crystal	space group	method	real permittivity ε′ at 633 nm	Im(ε) at 633 nm
Ga3Pt2Sr4	#12	DFT (r2SCAN)	-8.0	13
Y4Pd3Ga	Pmm2	DFT (r2SCAN)	-3.8	14
Sr2MgSbO6	R-3	DFT (r2SCAN)	1.4	0.25
Ir2Rh3W	#59	DFT (r2SCAN)	-5.7	41
HfPtY	#129	DFT (r2SCAN)	-0.87	19
AgBaGa	#198	DFT (r2SCAN)	-1.5	21
SrAgZn	P-6m2	DFT (r2SCAN)	-11	9.9
Mg2RuZn	#44	DFT (r2SCAN)	2.6	14
Co3Ga	#59	DFT (r2SCAN)	-14	20
Ni3ScZr2	#123	DFT (r2SCAN)	0.32	12
HfInTiZn2	#38	DFT (r2SCAN)	0.92	21
AsMg6Pd5	#71	DFT (r2SCAN)	-11	17
Cu4Ge2Ni3	#189	DFT (r2SCAN)	-6.5	16
Eu2Ge	#62	DFT (r2SCAN)	11	15
Al3LaPt2	#12	DFT (r2SCAN)	-6.7	12
Ti3Ta3Ir2	R32	DFT (r2SCAN)	-2.5	36
Ge3Li2Nd2	#63	DFT (r2SCAN)	11	19
Al4Ni2TiZn	#139	DFT (r2SCAN)	4.1	19
CaRu2Si2Sr	#99	DFT (r2SCAN)	4.1	11
TiTaMnFe	F-43m	DFT (r2SCAN)	21	34
Cr2B (dichromium boride)	#12	DFT (r2SCAN)	6.0	32
Cu3LaSi	#63	DFT (r2SCAN)	-9.2	12
Mg2Ag3Au2	C2/m	DFT (r2SCAN)	-20	7.7
Al2Au8Pd	#12	DFT (r2SCAN)	-12	12
Mg2RuSi2	#12	DFT (r2SCAN)	2.8	16